Calculated properties

r²SCAN+rVV10 run on monoclinic SbTe2 (C2/m, No. 12) finished: volume of the unit cell = 398.5 Å³, number of formula units Z = 4, volume per atom = 33.21 Å³
r2SCAN meta-GGA run on HfTiNi2Si2 (Amm2) finished: conventional cell volume = 173.2 Å³, number of atoms in the cell = 12
PET-OMat-S (machine-learned potential) run on orthorhombic NbVO4 (Cmmm, No. 65) finished: unit cell volume = 139.5 Å³, number of formula units Z = 2
DFT (PBEsol) run on Cu3Au2AgPb2 (Amm2) finished: cell volume V = 293.4 Å³, number of atoms in the cell = 16
TM run on tetragonal NiAuSb4 (P4/mmm, No. 123) finished: cell volume = 139.4 Å³, number of atoms in the cell = 6
PET-MAD-S 1.6 (machine-learned potential) run on hexagonal LuZrCu2Ga2 (P-6m2, No. 187) finished: unit cell volume = 103.3 Å³, number of atoms in the cell = 6
PBE+D3(BJ) run on trigonal W3ZrS4Se4 (P3m1, No. 156) finished: unit-cell volume = 233.8 Å³, number of formula units Z = 1
SevenNet-0 (machine-learned potential) run on tetragonal HfCo2Si2 (I4/mmm, No. 139) finished: unit cell volume (Z = 2) = 133.8 Å³
DFT (PBEsol) run on tetragonal Ir2PtNi (P4/mmm, No. 123) finished: unit cell volume (Z = 1) = 53.59 Å³
DFT (PBEsol) run on tetragonal Cs2SbOF5 (I4mm, No. 107) (remark: doubtful: two programs disagree under PBEsol) finished: unit cell volume (Z = 2) = 389.6 Å³
r²SCAN+rVV10 run on monoclinic K4Tl8La4SeS11 (Pm, No. 6) finished: volume of the conventional unit cell = 867.4 Å³, number of atoms in the cell = 28
PET-OMat-S (machine-learned potential) run on Y2ScInN4 (I4/mmm) finished: volume of the unit cell = 218.1 Å³, number of formula units Z = 2
DFT (PBE) run on monoclinic hafnium(IV) nitride (Cm, No. 8) finished: unit cell volume = 514.1 Å³, number of atoms in the cell = 28
MACE-MPA-0 (machine-learned potential) run on trigonal VNbN2 (P3m1, No. 156) (remark: doubtful: it relaxed to a cell whose proportions differ from the given one's by over 8%) finished: volume of the conventional unit cell = 47.46 Å³, number of atoms in the cell = 4, volume per atom = 11.87 Å³
r²SCAN+rVV10 run on Cu16Cd7CoSn8Te16S16 (Fmm2) finished: unit cell volume = 6346 Å³, number of atoms in the cell = 256, volume per atom = 24.79 Å³
MACE-MPA-0 (machine-learned potential) run on CuS (F-43m) finished: unit cell volume (Z = 4) = 144.1 Å³